nickel containing dissolved gold at 500 kelvin; DFT-r2SCAN; free energy of segregation to grain boundaries: -0.606 eV; segregation energy at the deepest site: -0.970 eV; volume added per dissolved atom: 7.64 Å³